{"formula": "MoNbP4Ta2", "sg": "Pm", "xc": "PET-OMat-S (machine-learned potential)", "unit-cell volume [Å³]": 127.5, "number of atoms in the cell": 8}
{"formula": "Y5Ge6", "sg": "Cmmm", "xc": "DFT-r2SCAN", "unit-cell volume [Å³]": 491.0, "number of atoms in the cell": 22}
{"formula": "CuHgAs", "sg": "P63mc", "xc": "SOGGA", "unit-cell volume [Å³]": 124.8, "number of formula units Z": 2, "volume per atom [Å³]": 20.80}
{"formula": "lutetium oxyselenide", "sg": "P-3m1", "xc": "DFT-PBEsol", "unit-cell volume (5 atoms) [Å³]": 79.40}
{"formula": "LiO4RbTl2", "sg": "R3m", "xc": "DFT-r2SCAN", "unit-cell volume (hexagonal axes) [Å³]": 358.3, "number of formula units Z": 3}
{"formula": "Na2SiTe4Zn", "sg": "I-42m", "xc": "r2SCAN+rVV10", "unit-cell volume (Z = 2) [Å³]": 525.3}
{"formula": "gallium arsenide", "xc": "DFT-HSE06", "unit-cell volume (Z = 4) [Å³]": 183.5, "volume per atom [Å³]": 22.94}
{"formula": "CuErO2", "sg": "R-3m", "xc": "r2SCANh", "unit-cell volume (hexagonal axes, Z = 3) [Å³]": 177.0}
{"formula": "ordered MoSeTe0.25S0.75", "sg": "Cm", "xc": "PET-OMAD-S+D3(BJ) (machine-learned potential)", "unit-cell volume (24 atoms) [Å³]": 440.5}
{"formula": "gamma-brass Au9In4", "xc": "DFT-r2SCAN", "unit-cell volume (Z = 4) [Å³]": 982.8}
{"formula": "Co2LiSi", "sg": "Fm-3m", "xc": "DFT-r2SCAN", "unit-cell volume (16 atoms) [Å³]": 158.2}
{"formula": "B3Fe2Ni", "sg": "Cmcm", "xc": "MACE-MPA-0 (machine-learned potential)", "unit-cell volume (24 atoms) [Å³]": 187.6}